DFT results

crystal & space group & theory & result \\
\hline
Ti2ON & #166 & r2SCAN & cell volume V (hexagonal axes, Z = 3) 116.2 Å³ \\
MgFeP2O7 & #2 & r2SCAN+U & cell volume V (Z = 2) 242.2 Å³ \\